Simulation summary

r²SCAN, harmonic gives orthorhombic AuBeRbS$_2$ (Cccm) a ratio of the lowest phonon gap's upper edge to its lower (1 if there is no gap) by r2SCAN of 1.12, a zero-point energy by r2SCAN of 40.9 meV per atom and a vibrational entropy at 298 K by r2SCAN of 168.5 J/(mol K).
r²SCAN, harmonic predicts that hexagonal Pa$_2$BaO$_6$ (P6$_3$/mmc) has a ratio of the lowest phonon gap's upper edge to its lower (1 if there is no gap) by r2SCAN of 1.05, a zero-point energy by r2SCAN of 55.9 meV per atom and a vibrational entropy at 298 K by r2SCAN of 209.7 J/(mol K).
r²SCAN+rVV10, harmonic gives K2NaSb (P42/mmc) a ratio of the lowest phonon gap's upper edge to its lower (1 if there is no gap) by r2SCAN of 1, a zero-point energy by r2SCAN of 18.1 meV per atom and a vibrational entropy at 298 K by r2SCAN of 188.0 J/(mol K).
In the lab, FeSi (P213) shows a standard entropy of 11 cal/(mol K) (298 K). r²SCAN, harmonic predicts that FeSi (Pm-3m) has a ratio of the lowest phonon gap's upper edge to its lower (1 if there is no gap) by r2SCAN of 1, a zero-point energy by r2SCAN of 58.2 meV per atom and a vibrational entropy at 298 K by r2SCAN of 36.2 J/(mol K).
r²SCAN, harmonic predicts that trigonal NaLi$_3$S$_2$O$_8$ (P$\bar{3}$) has a ratio of the lowest phonon gap's upper edge to its lower (1 if there is no gap) by r2SCAN of 1.18, a zero-point energy by r2SCAN of 88.0 meV per atom and a vibrational entropy at 298 K by r2SCAN of 259 J/(mol K).
As measured, MgCl2 (R-3m) has a standard entropy of 89.5 J/(mol K) (298 K, third-law entropy) and a heat capacity of 17.04 cal/(mol K) (298 K). r²SCAN, harmonic predicts that cubic MgCl$_2$ (Pa$\bar{3}$) has a ratio of the lowest phonon gap's upper edge to its lower (1 if there is no gap) by r2SCAN of 1, a zero-point energy by r2SCAN of 35.0 meV per atom, a vibrational entropy at 298 K by r2SCAN of 90.3 J/(mol K) and a harmonic heat capacity at 298 K by r2SCAN of 69.3 J/(mol K).
r²SCAN, harmonic predicts that rhombohedral NpLiO$_4$ (R$\bar{3}$m) (element: Li) has a ratio of the lowest phonon gap's upper edge to its lower (1 if there is no gap) by r2SCAN of 1.22, a zero-point energy by r2SCAN of 62.1 meV per atom, a vibrational entropy at 298 K by r2SCAN of 135.0 J/(mol K), a harmonic heat capacity at 298 K by r2SCAN of 117.6 J/(mol K), a mean frequency of Li's vibrations by r2SCAN of 187 cm⁻¹ and a root-mean-square displacement of Li along one axis at 298 K by r2SCAN of 0.244 Å.
r²SCAN, harmonic predicts that tetragonal IrLaGe (I4$_1$md) (element: Ge) has a ratio of the lowest phonon gap's upper edge to its lower (1 if there is no gap) by r2SCAN of 1.4, a zero-point energy by r2SCAN of 22.6 meV per atom, a vibrational entropy at 298 K by r2SCAN of 126.6 J/(mol K), a mean frequency of Ge's vibrations by r2SCAN of 179 cm⁻¹, a mean force constant of Ge by r2SCAN of 155 N/m and a root-mean-square displacement of Ge along one axis at 0 K by r2SCAN of 0.0406 Å.
r²SCAN, harmonic gives half-Heusler IrTaGe (element: Ge) a ratio of the lowest phonon gap's upper edge to its lower (1 if there is no gap) by r2SCAN of 1.05, a zero-point energy by r2SCAN of 31.4 meV per atom, a vibrational entropy at 298 K by r2SCAN of 96.6 J/(mol K), a harmonic heat capacity at 298 K by r2SCAN of 70.5 J/(mol K), a mean frequency of Ge's vibrations by r2SCAN of 194 cm⁻¹ and a root-mean-square displacement of Ge along one axis at 298 K by r2SCAN of 0.063 Å.
r²SCAN, harmonic gives tetragonal PdLiH (P4/mmm) (element: H) a ratio of the lowest phonon gap's upper edge to its lower (1 if there is no gap) by r2SCAN of 1.42, a zero-point energy by r2SCAN of 89.0 meV per atom, a vibrational entropy at 298 K by r2SCAN of 58.8 J/(mol K), a mean frequency of H's vibrations by r2SCAN of 973 cm⁻¹, a mean force constant of H by r2SCAN of 65 N/m and a root-mean-square displacement of H along one axis at 0 K by r2SCAN of 0.142 Å.
r²SCAN, harmonic predicts that cubic IrKCs$_2$Br$_6$ (Fm$\bar{3}$m) (element: Cs) has a ratio of the lowest phonon gap's upper edge to its lower (1 if there is no gap) by r2SCAN of 1.33, a zero-point energy by r2SCAN of 17.9 meV per atom, a vibrational entropy at 298 K by r2SCAN of 515 J/(mol K), a mean frequency of Cs's vibrations by r2SCAN of 39 cm⁻¹ and a mean force constant of Cs by r2SCAN of 13 N/m.
r²SCAN, harmonic gives hexagonal SnCuSc (P6$_3$mc) (element: Sn) a ratio of the lowest phonon gap's upper edge to its lower (1 if there is no gap) by r2SCAN of 1, a zero-point energy by r2SCAN of 29.8 meV per atom, a vibrational entropy at 298 K by r2SCAN of 101.1 J/(mol K), a mean frequency of Sn's vibrations by r2SCAN of 136 cm⁻¹, a mean force constant of Sn by r2SCAN of 147 N/m and a root-mean-square displacement of Sn along one axis at 0 K by r2SCAN of 0.035 Å.
r²SCAN, harmonic gives cubic NiCaH$_3$ (Pm$\bar{3}$m) a ratio of the lowest phonon gap's upper edge to its lower (1 if there is no gap) by r2SCAN of 2.69, a zero-point energy by r2SCAN of 120.7 meV per atom, a vibrational entropy at 298 K by r2SCAN of 64.5 J/(mol K) and a frequency of the octahedra's tilt (negative if imaginary) by r2SCAN of 695 cm⁻¹.
r²SCAN, harmonic predicts that orthorhombic PtLi$_2$H$_2$ (Immm) has a ratio of the lowest phonon gap's upper edge to its lower (1 if there is no gap) by r2SCAN of 2.56, a zero-point energy by r2SCAN of 106.7 meV per atom and a vibrational entropy at 298 K by r2SCAN of 88.0 J/(mol K).
harmonic phonons (r²SCAN, with PBEsol+U's Born charges) gives Li3FeMoO5 (P1) a ratio of the lowest phonon gap's upper edge to its lower (1 if there is no gap) by r2SCAN of 1, a top of the phonon spectrum by r2SCAN of 746 cm⁻¹, a lowest optical phonon at Γ (negative if imaginary) by r2SCAN of 101 cm⁻¹ and a harmonic heat capacity at 298 K by r2SCAN of 187 J/(mol K).
r²SCAN, harmonic predicts that orthorhombic TaH (Cccm) (element: H) has a ratio of the lowest phonon gap's upper edge to its lower (1 if there is no gap) by r2SCAN of 5.43, a zero-point energy by r2SCAN of 136.0 meV per atom, a vibrational entropy at 298 K by r2SCAN of 38.0 J/(mol K), a harmonic heat capacity at 298 K by r2SCAN of 25.8 J/(mol K), a mean frequency of H's vibrations by r2SCAN of 1326 cm⁻¹ and a root-mean-square displacement of H along one axis at 298 K by r2SCAN of 0.124 Å.
r²SCAN, harmonic gives fluorite-type ScH2 (Fm-3m) (element: Sc) a ratio of the lowest phonon gap's upper edge to its lower (1 if there is no gap) by r2SCAN of 3.05, a zero-point energy by r2SCAN of 150.9 meV per atom, a vibrational entropy at 298 K by r2SCAN of 27.9 J/(mol K), a harmonic heat capacity at 298 K by r2SCAN of 29.7 J/(mol K), a mean frequency of Sc's vibrations by r2SCAN of 219 cm⁻¹ and a root-mean-square displacement of Sc along one axis at 298 K by r2SCAN of 0.07 Å.
r²SCAN+rVV10, harmonic predicts that trigonal BaTl$_2$Te$_2$ (P$\bar{3}$m1) (element: Ba) has a ratio of the lowest phonon gap's upper edge to its lower (1 if there is no gap) by r2SCAN of 1, a zero-point energy by r2SCAN of 12.7 meV per atom, a vibrational entropy at 298 K by r2SCAN of 279.0 J/(mol K), a harmonic heat capacity at 298 K by r2SCAN of 123.5 J/(mol K), a mean frequency of Ba's vibrations by r2SCAN of 83 cm⁻¹ and a root-mean-square displacement of Ba along one axis at 298 K by r2SCAN with dispersion forces of 0.129 Å.
r²SCAN, harmonic predicts that trigonal InBi$_2$NaO$_6$ (P3) (element: Bi) has a ratio of the lowest phonon gap's upper edge to its lower (1 if there is no gap) by r2SCAN of 1, a zero-point energy by r2SCAN of 52.6 meV per atom, a vibrational entropy at 298 K by r2SCAN of 247 J/(mol K), a mean frequency of Bi's vibrations by r2SCAN of 127 cm⁻¹, a mean force constant of Bi by r2SCAN of 302 N/m and a root-mean-square displacement of Bi along one axis at 0 K by r2SCAN of 0.0298 Å.
r²SCAN+rVV10, harmonic gives cubic ZrCs$_2$I$_6$ (element: Cs) a ratio of the lowest phonon gap's upper edge to its lower (1 if there is no gap) by r2SCAN of 1.27, a zero-point energy by r2SCAN of 13.6 meV per atom, a vibrational entropy at 298 K by r2SCAN of 504.9 J/(mol K), a mean frequency of Cs's vibrations by r2SCAN of 42 cm⁻¹, a mean force constant of Cs by r2SCAN of 15 N/m and a root-mean-square displacement of Cs along one axis at 0 K by r2SCAN of 0.057 Å.
r²SCAN, harmonic predicts that Ti4Ga3 (P6/mmm) has a ratio of the lowest phonon gap's upper edge to its lower (1 if there is no gap) by r2SCAN of 1, a zero-point energy by r2SCAN of 37.9 meV per atom and a vibrational entropy at 298 K by r2SCAN of 192.5 J/(mol K).
r²SCAN, harmonic gives cubic ZnCuPd$_2$ (Fm$\bar{3}$m) (element: Cu) a ratio of the lowest phonon gap's upper edge to its lower (1 if there is no gap) by r2SCAN of 1, a zero-point energy by r2SCAN of 28.6 meV per atom, a vibrational entropy at 298 K by r2SCAN of 139.2 J/(mol K), a mean frequency of Cu's vibrations by r2SCAN of 173 cm⁻¹, a mean force constant of Cu by r2SCAN of 121 N/m and a root-mean-square displacement of Cu along one axis at 0 K by r2SCAN of 0.0423 Å.
In experiments on GeO2 (P42/mnm), the standard entropy is 9.5 cal/(mol K) (tetragonal, 298 K) and the heat capacity is 50.166 J/(mol K) (tetragonal, 298 K). r²SCAN, harmonic gives rutile GeO2 (P42/mnm) a ratio of the lowest phonon gap's upper edge to its lower (1 if there is no gap) by r2SCAN of 1.04, a zero-point energy by r2SCAN of 84.6 meV per atom, a vibrational entropy at 298 K by r2SCAN of 40.2 J/(mol K) and a harmonic heat capacity at 298 K by r2SCAN of 50.4 J/(mol K).
In the lab, Li4SiO4 (P21/m) shows a standard entropy of 29 cal/(mol K) (298 K). r²SCAN, harmonic gives monoclinic Li$_4$SiO$_4$ (Cm) a ratio of the lowest phonon gap's upper edge to its lower (1 if there is no gap) by r2SCAN of 1.23, a zero-point energy by r2SCAN of 87.9 meV per atom and a vibrational entropy at 298 K by r2SCAN of 115.2 J/(mol K).
r²SCAN+rVV10, harmonic predicts that hexagonal MgBa$_3$S$_3$Cl$_2$ (P6$_3$/mcm) has a ratio of the lowest phonon gap's upper edge to its lower (1 if there is no gap) by r2SCAN of 1, a zero-point energy by r2SCAN of 28.2 meV per atom and a vibrational entropy at 298 K by r2SCAN of 328.5 J/(mol K).
r²SCAN, harmonic predicts that tetragonal ZnCdTe$_2$ (P$\bar{4}$m2) (element: Te) has a ratio of the lowest phonon gap's upper edge to its lower (1 if there is no gap) by r2SCAN of 1, a zero-point energy by r2SCAN of 20.7 meV per atom, a vibrational entropy at 298 K by r2SCAN of 177.6 J/(mol K), a harmonic heat capacity at 298 K by r2SCAN of 96.8 J/(mol K), a mean frequency of Te's vibrations by r2SCAN of 110 cm⁻¹ and a root-mean-square displacement of Te along one axis at 298 K by r2SCAN of 0.115 Å.
r²SCAN+rVV10, harmonic gives Chevrel-phase Mo$_3$Te$_4$ (element: Te) a ratio of the lowest phonon gap's upper edge to its lower (1 if there is no gap) by r2SCAN of 1.08, a zero-point energy by r2SCAN of 27.7 meV per atom, a vibrational entropy at 298 K by r2SCAN of 259.0 J/(mol K), a mean frequency of Te's vibrations by r2SCAN of 115 cm⁻¹, a mean force constant of Te by r2SCAN of 118 N/m and a root-mean-square displacement of Te along one axis at 0 K by r2SCAN of 0.0381 Å.
r²SCAN, harmonic gives hexagonal SnGaBa (P$\bar{6}$m2) a ratio of the lowest phonon gap's upper edge to its lower (1 if there is no gap) by r2SCAN of 1.18, a zero-point energy by r2SCAN of 19.2 meV per atom and a vibrational entropy at 298 K by r2SCAN of 135.6 J/(mol K).
r²SCAN, harmonic predicts that hexagonal SnGaPd$_2$ (P6$_3$/mmc) has a ratio of the lowest phonon gap's upper edge to its lower (1 if there is no gap) by r2SCAN of 1.11, a zero-point energy by r2SCAN of 23.0 meV per atom and a vibrational entropy at 298 K by r2SCAN of 161.2 J/(mol K).
r²SCAN, harmonic gives rhombohedral LaNaTe$_2$ (R$\bar{3}$m) (element: Na) a ratio of the lowest phonon gap's upper edge to its lower (1 if there is no gap) by r2SCAN of 1, a zero-point energy by r2SCAN of 18.1 meV per atom, a vibrational entropy at 298 K by r2SCAN of 183.6 J/(mol K), a mean frequency of Na's vibrations by r2SCAN of 115 cm⁻¹, a mean force constant of Na by r2SCAN of 19 N/m and a root-mean-square displacement of Na along one axis at 0 K by r2SCAN of 0.0819 Å.
r²SCAN, harmonic predicts that LiVN2 (Pna21) has a ratio of the lowest phonon gap's upper edge to its lower (1 if there is no gap) by r2SCAN of 1.22, a zero-point energy by r2SCAN of 80.6 meV per atom and a vibrational entropy at 298 K by r2SCAN of 59.2 J/(mol K).
harmonic phonons (r²SCAN, with PBE+U+D3's Born charges) gives tetragonal CrTlF$_3$ (I4/mcm) a ratio of the lowest phonon gap's upper edge to its lower (1 if there is no gap) by r2SCAN of 1.09, a zero-point energy by r2SCAN of 35.5 meV per atom, a vibrational entropy at 298 K by r2SCAN of 181.0 J/(mol K) and a harmonic heat capacity at 298 K by r2SCAN of 113.0 J/(mol K).